r2SCAN+rVV10 with HSE06 band edges predicts that ML BiOI/Au(111) (remark: this method failed a lab check: a barrier's change between two contacts, against spectra) has a Schottky barrier to the valence band of 2.29 eV.
r2SCAN+rVV10 with HSE06 band edges gives a missing magnesium atom in MgZnSe2 (P3m1) a number of singly occupied orbitals in the -1 charge state of 1 and a number of singly occupied orbitals in the -2 charge state of 0.00.
r2SCAN+rVV10 gives C6H18AsO6P3S6 (P-1) an electric field gradient Vzz at As of -9.87 ×10²¹ V/m², an asymmetry parameter η of the As EFG tensor of 0.16, a magnitude of the As quadrupole coupling constant of 74.2 MHz and a highest ν_NQR(As) of 37.3 MHz.
BLYP gives BaZnGa (Imm2) (remark: doubtful: it includes the strain energy of another functional's geometry) an E_f of -0.37 eV per atom.
r2SCAN gives Ta3Mo2Ir (Cmmm) a 450 nm reflectance of 58 %, a 550 nm reflectance of 64 %, a 633 nm reflectance of 62 % and a 650 nm reflectance of 62 %.
r2SCAN predicts that GdMo2SbO9 (C2/c) has an E_f of -2.37 eV per atom.
r2SCAN+D3(BJ)-ATM predicts that SrGaAlSe4 (P4/nbm) has a calculated Eg^dir of 2.619 eV.
r2SCAN predicts that La5RhAg4 (P4/mmm) has a minimum lanthanum–rhodium bond distance d_min of 3.12 Å and a minimum lanthanum–silver bond distance d_min of 3.27 Å.
r2SCAN+rVV10 predicts that C9H4N2O4Pb (P21/c) has a number of 6s electrons per lead atom in filled states of 1.9, an occupied Pb 6s band center relative to the valence band maximum of -5.38 eV, a number of 6p electrons per lead atom in filled states of 0.9, an occupied Pb 6p band center relative to the valence band maximum of -4.19 eV, a number of 2p electrons per carbon atom in filled states of 2.5 and an occupied C 2p band center relative to the valence band maximum of -5.33 eV.
r2SCAN+rVV10 shifted to the HSE06 gap predicts that Ba3PrInS6 (R-3c) has a n(0) of 2.34, a high-frequency dielectric constant of 5.48, an index of refraction at 589 nm of 2.47, a Δn(λ → ∞) of 0.094, an optical birefringence at 589 nm of 0.122 and an Abbe coefficient of 14.
r2SCAN+rVV10 predicts that Y4SnGeTe2 (I-4m2) has an absorptive part of the interband relative permittivity at 3 eV of 10 and an absorptive part of the interband relative permittivity at 5 eV of 8.3.
r2SCAN gives MoMnAlC (P-3m1) a magnetization M of 0.00 μB/atom.
r2SCAN gives Ta2Hg (I4/mmm) a magnetization M of 0.00 μB/atom.
r2SCAN predicts that Sr2BiNbO6 (C2/m) (on the lattice of Ba2BiNbO6) has a Debye temperature derived from elastic moduli of 351.5 K.
r2SCAN gives spinel Y2MgS4 (Fd-3m) an ε∞ (r2SCAN) of 4.91.
MACE-MPA-0 (machine-learned potential) predicts that SrV10O15 (Cmce) (remark: doubtful: it relaxed to a cell whose proportions differ from the given one's by over 8%; without LO-TO splitting) has a maximum zone-center phonon frequency (no LO-TO splitting) of 540 cm^-1.
r2SCAN predicts that a-HfSiO4 covered by crystalline Nb, with 7 O/nm² at the interface (remark: a learned potential made the glass; this method failed its lab check) has an eWF of 4.178 eV.
r2SCAN+D3(BJ) gives PtSe2O8 (C2/m) (remark: doubtful: it relaxed to a cell whose proportions differ from the given one's by over 8%) an atomic volume of 14.1 Å³ per atom.
r2SCAN+D4 predicts that Bi20Se3 (P-3m1) has an atomic volume of 34.6 Å³ per atom.
r2SCAN predicts that Y2PdAl6 (P-3m1) has a density of electronic states at εF of 0.41 per eV per atom.
r2SCAN+rVV10 gives body-centered tetragonal In(101) on fcc Ag(100), fit 3 an ideal work of separation of 1.64 J/m2, a shortest interfacial contact distance of 2.89 Å and a ΔΦ (film relative to the substrate) of -0.282 eV.
r2SCAN+U gives BaMgNiF6 (P-31c) a density of states effective mass for electrons of 22 m0, a CB effective density of states at 300 K of 2.5e+21 cm⁻³, a CB1–CB2 separation within the CBM spin channel of 0.00 eV, a separation between the spin-up and spin-down conduction band minima of 0.49 eV, a hole DOS effective mass of 28 m0 and an effective density of states in the valence band at 300 K of 3.6e+21 cm⁻³.
PBEsol+D3(BJ) gives CO2 (R-3m) a wavenumber of the lowest-lying optical phonon at the Brillouin zone centre (negative if imaginary) of 157.5 cm^-1.
r2SCAN predicts that AcAl3(BO3)4 (R32) has a density of states effective mass for electrons of 2.2 m0, a CB effective density of states at 300 K of 8.2e+19 cm⁻³, an energy separation between the two lowest conduction bands of 0.74 eV, an effective hole mass of 1.4 m0, a hole DOS effective mass of 1.4 m0 and an effective density of states in the valence band at 300 K of 4.1e+19 cm⁻³.
HSE12 gives CdSbTe2Cl (C2/m) a calculated Eg^dir of 1.645 eV, a hole effective mass (harmonic mean over directions) of 0.422 m0, a polycrystalline shear modulus in the Voigt-Reuss-Hill approximation of 11.51 GPa, a VRH-averaged elastic modulus E of 29.10 GPa, a Poisson's ratio (Voigt–Reuss–Hill average) of 0.264 and a longitudinal sound velocity vl (polycrystalline) of 2.576 km s⁻¹.
HSE06+BSE predicts that Hf2NbVO8F2 (Cm) has a lowest direct exciton binding energy of 1.677 eV, a spectral position of the lowest-energy bright exciton of 3.301 eV and a refractive index n at 589 nm with electron-hole interaction of 1.974.
r2SCAN gives ZrFeB4 (Pbam) a mean Zr Bader volume of 11.4 Å^3, a mean Fe Bader volume of 9.2 Å^3 and a mean B Bader volume of 8.1 Å^3.
r2SCAN with HSE06 band edges gives a missing nitrogen atom in sinoite (Si2ON2) (at the allowed chemical potentials that minimize its formation energy) (remark: further charges may be stable) a formation energy with the Fermi level at midgap of 3.59 eV.
DD-RSH-CAM with spin-orbit coupling predicts that MgIn2S4 (Imma) (geometry optimized with r2SCAN) has a calculated band gap of 2.38 eV.
r2SCAN gives YScRh (Pnma) a K0 of 81 GPa.
r2SCAN predicts that P2Te2O9 (Cc) has a largest electro-optic tensor element rij of 4.23 pm/V, a maximum electro-optic figure of merit n³r of 27.4 pm/V and a largest n³r divided by the dielectric constant along the field of 1.97 pm/V.
r2SCAN gives PaO(AsO4) (C2/c) a shear modulus G of 27.0 GPa, a modulus of elasticity of 65.9 GPa, a Poisson coefficient of 0.22, a density ρ of 5.46 g cm⁻³, a bulk modulus of 16.4 GPa and a universal anisotropic index of 8.9.